Calculated properties

LaMgGa3 (Cmcm) / DFT-r2SCAN / elastic constant (C44): 40.9 GPa / elastic constant (C55): 45.0 GPa / elastic constant (C66): 19.1 GPa
FeYbOSe (No. 186) / DFT-r2SCAN / energy above hull: 161 meV/atom / cohesive energy: 4.84 eV/atom / density: 7.52 g/cm³ / formation energy with spin-orbit coupling: -1.823 eV/atom
HgCu2SiSe3S (No. 8) / r²SCAN shifted to the HSE06 gap / refractive index at long wavelengths: 2.97 / electronic permittivity: 8.79 / refractive index at 589 nm: 3.21 / birefringence at long wavelengths: 0.123 / birefringence at 589 nm: 0.186 / onset of direct absorption at 1 per μm: 1.11 eV
K2PdF4 (C2/m), holes / r²SCAN + SOC (remark: The holes are so heavy that they may hop rather than move in bands, which the calculation assumes) / Seebeck coefficient at 600 K (doping 1e+18 per cm³): 875 μV/K / Seebeck coefficient at 600 K (doping 1e+19 per cm³): 677 μV/K / Seebeck coefficient at 600 K (doping 1e+20 per cm³): 479 μV/K / Seebeck coefficient at 600 K (doping 1e+21 per cm³): 280 μV/K